* Ti7O13 (P-1): r2SCAN+U electron mass (at 7° from the normal to the ac plane) 1.4 m_e, electron mass (at 6° from a) 4.9 m_e, electron mass (at 2° from the normal to the ab plane) 21 m_e
* trigonal BaMg5Sb4 (P-3m1, #164): r2SCAN+rVV10 electron mass (in the ab plane) 0.26 m_e, electron mass (along c) 0.68 m_e
* trigonal K3NaBe2H8 (P-3m1, #164): r2SCAN electron mass (in the ab plane) 0.66 m_e, electron mass (along c) 0.49 m_e
* triclinic C32H36AsClNO4Rh (P1, #1): r2SCAN+rVV10 electron mass (at 15° from [10−1]) 7.2 m_e, electron mass (at 12° from [1−11]) 14 m_e, electron mass (at 18° from [011]) 34 m_e